Simulation summary

Sc5Au4In (No. 123) by r2SCAN -> states at the Fermi level per eV per atom of its element (Sc 3d) 0.85, states at the Fermi level per eV per atom of its element (Au 5d) 0.092, states at the Fermi level per eV per atom of its element (In 5s) 0.025, states at the Fermi level per eV per atom of its element (In 5p) 0.27
SrMgAg (No. 62) by r2SCAN -> states at the Fermi level per eV per atom of its element (Sr 4d) 0.80, states at the Fermi level per eV per atom of its element (Ag 4d) 0.027